Calculated properties

| formula | space group | method | remark | thermopower of the undoped material at 300 K assuming DOS-proportional scattering [μV K⁻¹] | thermopower of the undoped material at 600 K assuming DOS-proportional scattering [μV K⁻¹] | thermopower of the undoped material at 900 K assuming DOS-proportional scattering [μV K⁻¹] |
|---|---|---|---|---|---|---|
| SmAuSn | P6_3mc, #186 | r2SCAN + SOC | The undoped crystal's own electrons and holes change the coefficient by 10 μV/K or more up to 10²⁰ per cm³ at 300 K, up to 10²⁰ at 600 K and up to 10²⁰ at 900 K, and the second set's often at heavier doping and lower temperature too. Those values, of which some even have their sign reversed, hang on the overlap, and on giving electrons and holes the same relaxation time. r2SCAN can close a real gap. In the DFT code and without spin-orbit coupling, HSE06 gives these bands no gap | 122 | 74 | 50 |